Calculated properties

According to r²SCAN, ScAgC (P-1) has a formation energy of -0.36 eV per atom.